Calculated properties

Within DFT (r2SCAN), Ti3W in Cmcm is found to have a volume of the conventional unit cell (Z = 4) of 264.4 Å³.

Rh₂Al₃ in P-3m1 was studied in DFT (PBEsol), where its unit cell volume equals 75.95 Å³ and its number of formula units Z equals 1.

Within DFT (r2SCAN), Tm₂C₂Te in C2/c is found to have a unit-cell volume of 383.0 Å³ and a number of formula units Z of 4.

B₃AlPSb₃ in R3m was studied in r²SCAN+D3(BJ)-ATM, where its conventional cell volume (hexagonal axes) equals 447.2 Å³, its number of formula units Z equals 3 and its volume per atom equals 18.63 Å³.